We ran HSE06+D3 on tetragonal In2GeS (space group I-42d) and found that its HSE06 maximum zone-center phonon frequency without the non-analytical term correction is 263 1/cm, its HSE06 Raman efficiency of the most intense line above 50 cm⁻¹ is 10216.1 10⁻⁹ per cm and steradian, its fraction of the total integrated Raman intensity in the strongest peak (HSE06) is 56 %, its total Raman scattering efficiency above 50 cm⁻¹ (HSE06, LO modes excluded) is 18270.4 10⁻⁹ per cm and steradian and its position of the strongest Raman peak (HSE06) is 146 1/cm.
When orthorhombic AgNO3 (lunar caustic) (space group P212121) is calculated with HSE06+D3, the HSE06 maximum zone-center phonon frequency without the non-analytical term correction is 1493 1/cm, the fraction of the total IR intensity in the strongest line (HSE06) is 49 %, the HSE06 integrated intensity of the strongest infrared band is 1354 km/mol per formula unit, the ΣI_IR/V (all modes, HSE06) is 42.58 km/mol per Å³ and the ν (strongest IR line, HSE06) is 1374 1/cm.